Simulation summary

At the r2SCAN + spin-orbit coupling level, free holes in PbBi4Te7 [P-3m1] (remark: The undoped crystal's own electrons and holes change the coefficient by 10 μV/K or more up to 10¹⁹ per cm³ at 300 K, up to 10²⁰ at 600 K and up to 10²⁰ at 900 K, and the second set's often at heavier doping and lower temperature too. Those values hang on the gap, and on giving electrons and holes the same relaxation time. r2SCAN usually makes a gap too narrow. HSE06 gives these bands a gap of 0.07 eV) shows a Seebeck coefficient at 300 K (doping 1e+18 per cm³) of 84 μV/K, a Seebeck coefficient at 300 K (doping 1e+19 per cm³) of 254 μV/K and a Seebeck coefficient at 300 K (doping 1e+20 per cm³) of 115 μV/K.
At the Boltzmann equation in r2SCAN level, KSnSb [P63mc] shows a share of the lattice thermal conductivity that is tunnelling between modes at 300 K by the Boltzmann equation in r2SCAN of 2.73 %, a ratio of the best direction's lattice thermal conductivity to the worst's at 300 K by the Boltzmann equation in r2SCAN of 1.96, a lattice thermal conductivity in its worst direction at 300 K by the Boltzmann equation in r2SCAN of 1.36 W/(m K), a mean width of the phonons, as a share of their frequency, at 300 K by the Boltzmann equation in r2SCAN of 2.23 % and a mean lattice thermal conductivity at 300 K by the Boltzmann equation in r2SCAN of 2.23 W/(m K).